Formula; Space group; Theory; Result; lab value
AuSn3Se2; I4/mmm; r²SCAN+rVV10; "shear modulus G 26 GPa; E 69 GPa"; -
Ca2CuTaO6; P21/c; r2SCAN; "shear modulus G 90 GPa; E 230 GPa"; -
Cr2Ni3Rh4; C2/m; r2SCAN; "shear modulus G 112 GPa; E 282 GPa; Poisson's ratio (μ) 0.26; density 10.1 g/cm^3; incompressibility K 199 GPa; universal anisotropy index A^U 0.64"; -
Mn3Co2; R-3m; r2SCAN; "shear modulus G 79.3 GPa; E 196 GPa; Poisson's ratio (μ) 0.24; density 7.61 g/cm^3; incompressibility K 123 GPa; universal anisotropy index A^U 1.7"; -
CaBiO3; P21/c; r2SCAN; "shear modulus G 55.5 GPa; E 145 GPa; Poisson's ratio (μ) 0.31; density 6.87 g/cm^3; incompressibility K 123 GPa; universal anisotropy index A^U 0.39"; -
ZrO2; Pnma; r2SCAN; "shear modulus G 74.7 GPa; E 194 GPa; Poisson's ratio (μ) 0.30; density 5.77 g/cm^3; incompressibility K 159 GPa; universal anisotropy index A^U 0.99"; "bulk modulus = 316 GPa (OII); ZrO2 (monoclinic baddeleyite, P21/c): density = 5850 kg/m³ (298 K); ZrO2 (monoclinic, P21/c): shear modulus = 97 GPa (polycrystal, extrapolated to zero porosity), Poisson's ratio = 0.3 (ceramic); ZrO2 (phase not stated): Young's modulus = 205 GPa (298 K, typical structural ceramic)"
Cd4ZnO5; R3m; r2SCAN; "shear modulus G 17.2 GPa; E 49.1 GPa; Poisson's ratio (μ) 0.43; density 6.44 g/cm^3; incompressibility K 109 GPa; universal anisotropy index A^U 3.4"; -
LaMgPt2Ga2; P-3m1; r2SCAN; "shear modulus G 23.8 GPa; E 66.5 GPa; Poisson's ratio (μ) 0.40; density 9.77 g/cm^3; incompressibility K 103 GPa; universal anisotropy index A^U 3.5"; -
MgAl6O10; Cm; r2SCAN; "shear modulus G 112 GPa; E 286 GPa; Poisson's ratio (μ) 0.27; density 3.63 g/cm^3; incompressibility K 207 GPa; universal anisotropy index A^U 0.97"; -
Fe3Ni4H; I4/mmm; r2SCAN; "shear modulus G 97 GPa; E 251 GPa"; -
V5WRu2; I4/mmm; r2SCAN; "shear modulus G 101 GPa; E 269 GPa; Poisson's ratio (μ) 0.32; density 9.82 g/cm^3; incompressibility K 253 GPa; universal anisotropy index A^U 0.26"; -
VMo7; P4/mmm; r2SCAN; "shear modulus G 120 GPa; E 313 GPa; Poisson's ratio (μ) 0.30; density 9.78 g/cm^3; incompressibility K 264 GPa; universal anisotropy index A^U 0.32"; -
Mg2HfTi2CN4; R3m; r2SCAN; "shear modulus G 162 GPa; E 389 GPa"; -
Mg3TaRh4; Pmmm; r2SCAN; "shear modulus G 73.5 GPa; E 189 GPa; Poisson's ratio (μ) 0.29; density 9.14 g/cm^3; incompressibility K 147 GPa; universal anisotropy index A^U 0.12"; -
Th2NiB10; Pbam; r2SCAN; "shear modulus G 165 GPa; E 393 GPa; Poisson's ratio (μ) 0.19; density 7.94 g/cm^3; incompressibility K 213 GPa; universal anisotropy index A^U 0.25"; -
CaLa2C; P-3m1; r2SCAN; "shear modulus G 10.8 GPa; E 29.2 GPa; Poisson's ratio (μ) 0.35; density 4.30 g/cm^3; incompressibility K 32.1 GPa; universal anisotropy index A^U 3.7"; -